PBE run on MoRe3 (Pmm2) finished: unit-cell volume (4 atoms) = 60.82 Å³, volume per atom = 15.21 Å³
PBE+D3(BJ) run on NaInCl4 (C2/m) finished: volume of the conventional unit cell = 306.5 Å³, number of formula units Z = 2
PBEsol run on orthorhombic FeCoB₂ (Pmc2₁) finished: unit cell volume (8 atoms) = 60.99 Å³
r2SCAN+rVV10 run on Sc3BSe6 (P1) finished: volume of the conventional unit cell (Z = 8) = 1806 Å³